Computed values

When electrons in ordered ZnSe₀.₅S₀.₅ (P4̄m2) is calculated with HSE06 + spin-orbit coupling, the highest power factor over relaxation time (300 K) is 1.7 ×10¹⁰ W/(m K² s), the highest power factor over relaxation time (600 K) is 4.6 ×10¹⁰ W/(m K² s) and the highest power factor over relaxation time (900 K) is 8.2 ×10¹⁰ W/(m K² s).
When electrons in As₂O₅ (P4₁2₁2) is calculated with HSE06 + spin-orbit coupling, the highest power factor over relaxation time (300 K) is 2.6 ×10¹⁰ W/(m K² s), the highest power factor over relaxation time (600 K) is 7.1 ×10¹⁰ W/(m K² s) and the highest power factor over relaxation time (900 K) is 13 ×10¹⁰ W/(m K² s).
We ran HSE06 + spin-orbit coupling on electrons in CaGa₂P₂ (P6₃/mmc) and found that its highest power factor over relaxation time (300 K) is 25 ×10¹⁰ W/(m K² s), its highest power factor over relaxation time (600 K) is 62 ×10¹⁰ W/(m K² s) and its highest power factor over relaxation time (900 K) is 100 ×10¹⁰ W/(m K² s).
When holes in ordered SnTe₀.₂Se₀.₈ (C2/m) is calculated with r²SCAN + spin-orbit coupling (remark: The undoped crystal's own electrons and holes change the coefficient by 10 μV/K or more up to 10¹⁸ per cm³ at 300 K, up to 10¹⁹ at 600 K and up to 10²⁰ at 900 K, and the second set's often at heavier doping and lower temperature too. Those values, of which some even have their sign reversed, hang on the gap, and on giving electrons and holes the same relaxation time. r2SCAN usually makes a gap too narrow. HSE06 gives these bands a gap of 0.14 eV), the highest power factor over relaxation time (300 K) is 25 ×10¹⁰ W/(m K² s), the highest power factor over relaxation time (600 K) is 67 ×10¹⁰ W/(m K² s) and the highest power factor over relaxation time (900 K) is 110 ×10¹⁰ W/(m K² s).
When electrons in SrCa₂N₂ (P3̄m1) is calculated with HSE06 + spin-orbit coupling, the highest power factor over relaxation time (300 K) is 14 ×10¹⁰ W/(m K² s), the highest power factor over relaxation time (600 K) is 39 ×10¹⁰ W/(m K² s) and the highest power factor over relaxation time (900 K) is 62 ×10¹⁰ W/(m K² s).
When holes in ZrCuGeAs (P4/nmm) is calculated with r²SCAN + spin-orbit coupling (remark: The undoped crystal's own electrons and holes change the coefficient by 10 μV/K or more up to 10²¹ per cm³ at 300 K, up to 10²¹ at 600 K and up to 10²¹ at 900 K, and the second set's often at heavier doping and lower temperature too. Those values, of which some even have their sign reversed, hang on the overlap, and on giving electrons and holes the same relaxation time. r2SCAN can close a real gap), the highest power factor over relaxation time (900 K) is 1.3 ×10¹⁰ W/(m K² s).
We ran r²SCAN + spin-orbit coupling on electrons in ZnH₄C₄O₄ (C2/c) and found that its highest power factor over relaxation time (300 K) is 13 ×10¹⁰ W/(m K² s), its highest power factor over relaxation time (600 K) is 22 ×10¹⁰ W/(m K² s) and its highest power factor over relaxation time (900 K) is 26 ×10¹⁰ W/(m K² s).
When electrons in Mg₂Cd₃TeS₄ (I4̄m2) is calculated with r²SCAN + spin-orbit coupling, the highest power factor over relaxation time (300 K) is 1.8 ×10¹⁰ W/(m K² s), the highest power factor over relaxation time (600 K) is 4.8 ×10¹⁰ W/(m K² s) and the highest power factor over relaxation time (900 K) is 8.6 ×10¹⁰ W/(m K² s).
We ran HSE06 + spin-orbit coupling on electrons in Rb₂Cr₂O₇ (C2/c) (remark: The electrons are so heavy that they may hop rather than move in bands, which the calculation assumes) and found that its highest power factor over relaxation time (300 K) is 5.2 ×10¹⁰ W/(m K² s), its highest power factor over relaxation time (600 K) is 4.9 ×10¹⁰ W/(m K² s) and its highest power factor over relaxation time (900 K) is 4.1 ×10¹⁰ W/(m K² s).
When electrons in Bi₃AsTe₆ (R3m) is calculated with r²SCAN + spin-orbit coupling (remark: The undoped crystal's own electrons and holes change the coefficient by 10 μV/K or more up to 10¹⁹ per cm³ at 300 K, up to 10¹⁹ at 600 K and up to 10²⁰ at 900 K, and the second set's often at heavier doping and lower temperature too. Those values, of which some even have their sign reversed, hang on the gap, and on giving electrons and holes the same relaxation time. r2SCAN usually makes a gap too narrow. HSE06 gives these bands a gap of 0.07 eV), the highest power factor over relaxation time (300 K) is 4.7 ×10¹⁰ W/(m K² s).
When electrons in SnP₃O₉ (P312) is calculated with HSE06 + spin-orbit coupling, the highest power factor over relaxation time (300 K) is 3.9 ×10¹⁰ W/(m K² s), the highest power factor over relaxation time (600 K) is 7.0 ×10¹⁰ W/(m K² s) and the highest power factor over relaxation time (900 K) is 7.5 ×10¹⁰ W/(m K² s).
When holes in PbSnTe₂ (R3m) is calculated with r²SCAN + spin-orbit coupling (remark: The undoped crystal's own electrons and holes change the coefficient by 10 μV/K or more up to 10¹⁹ per cm³ at 300 K, up to 10²⁰ at 600 K and up to 10²⁰ at 900 K, and the second set's often at heavier doping and lower temperature too. Those values, of which some even have their sign reversed, hang on the gap, and on giving electrons and holes the same relaxation time. r2SCAN usually makes a gap too narrow. HSE06 gives these bands a gap of 0.16 eV), the highest power factor over relaxation time (with a coefficient of at least 100 microvolt per K, 300 K) is 9.0 ×10¹⁰ W/(m K² s).
We ran HSE06 + spin-orbit coupling on holes in SnTaNbO₆ (Cm) and found that its highest power factor over relaxation time (300 K) is 13 ×10¹⁰ W/(m K² s), its highest power factor over relaxation time (600 K) is 25 ×10¹⁰ W/(m K² s) and its highest power factor over relaxation time (900 K) is 33 ×10¹⁰ W/(m K² s).
We ran HSE06 + spin-orbit coupling on electrons in TlSb₄F₁₃ (I4̄) and found that its highest power factor over relaxation time (with a coefficient of at least 100 microvolt per K, 300 K) is 6.0 ×10¹⁰ W/(m K² s).
We ran r²SCAN + spin-orbit coupling on electrons in BaCaTe4 (P4/nbm) (remark: The undoped crystal's own electrons and holes change the coefficient by 10 μV/K or more up to 10¹⁹ per cm³ at 600 K and up to 10²⁰ at 900 K, and the second set's often at heavier doping and lower temperature too. Those values hang on the gap, and on giving electrons and holes the same relaxation time. r2SCAN usually makes a gap too narrow. HSE06 gives these bands a gap of 0.80 eV) and found that its highest power factor over relaxation time (300 K) is 43 ×10¹⁰ W/(m K² s), its highest power factor over relaxation time (600 K) is 110 ×10¹⁰ W/(m K² s) and its highest power factor over relaxation time (900 K) is 150 ×10¹⁰ W/(m K² s).
We ran r²SCAN + spin-orbit coupling on electrons in Nb₂O₅ (C2) and found that its highest power factor over relaxation time (300 K) is 10 ×10¹⁰ W/(m K² s), its highest power factor over relaxation time (600 K) is 30 ×10¹⁰ W/(m K² s) and its highest power factor over relaxation time (900 K) is 48 ×10¹⁰ W/(m K² s).
When holes in SrGaSbO (P63mc) is calculated with r²SCAN + spin-orbit coupling, the highest power factor over relaxation time (300 K) is 4.7 ×10¹⁰ W/(m K² s), the highest power factor over relaxation time (600 K) is 13 ×10¹⁰ W/(m K² s) and the highest power factor over relaxation time (900 K) is 26 ×10¹⁰ W/(m K² s).
We ran r²SCAN + spin-orbit coupling on electrons in Ta2Mo2O11 (R-3m) and found that its highest power factor over relaxation time (with a coefficient of at least 100 microvolt per K, 600 K) is 11 ×10¹⁰ W/(m K² s).
We ran HSE06 + spin-orbit coupling on electrons in HgC₄N₂H₄Cl₂ (C2/m) and found that its highest power factor over relaxation time (300 K) is 5.1 ×10¹⁰ W/(m K² s), its highest power factor over relaxation time (600 K) is 10 ×10¹⁰ W/(m K² s) and its highest power factor over relaxation time (900 K) is 13 ×10¹⁰ W/(m K² s).
When electrons in orthorhombic PbZrO₃ is calculated with HSE06 + spin-orbit coupling, the highest power factor over relaxation time (300 K) is 4.8 ×10¹⁰ W/(m K² s), the highest power factor over relaxation time (600 K) is 14 ×10¹⁰ W/(m K² s) and the highest power factor over relaxation time (900 K) is 23 ×10¹⁰ W/(m K² s).
When holes in ZnInGeAs₃ (Cm) is calculated with r²SCAN + spin-orbit coupling (remark: The undoped crystal's own electrons and holes change the coefficient by 10 μV/K or more up to 10¹⁹ per cm³ at 300 K, up to 10¹⁹ at 600 K and up to 10²⁰ at 900 K, and the second set's often at heavier doping and lower temperature too. Those values, of which some even have their sign reversed, hang on the gap, and on giving electrons and holes the same relaxation time. r2SCAN usually makes a gap too narrow. HSE06 gives these bands a gap of 0.25 eV), the highest power factor over relaxation time (300 K) is 5.6 ×10¹⁰ W/(m K² s), the highest power factor over relaxation time (600 K) is 20 ×10¹⁰ W/(m K² s) and the highest power factor over relaxation time (900 K) is 40 ×10¹⁰ W/(m K² s).
We ran HSE06 + spin-orbit coupling on electrons in HgGa₂Se₂ (R3̄m) and found that its highest power factor over relaxation time (with a coefficient of at least 100 microvolt per K, 600 K) is 31 ×10¹⁰ W/(m K² s) and its highest power factor over relaxation time (with a coefficient of at least 100 microvolt per K, 900 K) is 72 ×10¹⁰ W/(m K² s).
When holes in α-SnO is calculated with HSE06 + spin-orbit coupling, the highest power factor over relaxation time (300 K) is 7.2 ×10¹⁰ W/(m K² s), the highest power factor over relaxation time (600 K) is 18 ×10¹⁰ W/(m K² s) and the highest power factor over relaxation time (900 K) is 30 ×10¹⁰ W/(m K² s).
When electrons in Dion–Jacobson layered perovskite RbCa₂Nb₃O₁₀ is calculated with r²SCAN + spin-orbit coupling, the highest power factor over relaxation time (300 K) is 6.6 ×10¹⁰ W/(m K² s), the highest power factor over relaxation time (600 K) is 18 ×10¹⁰ W/(m K² s) and the highest power factor over relaxation time (900 K) is 29 ×10¹⁰ W/(m K² s).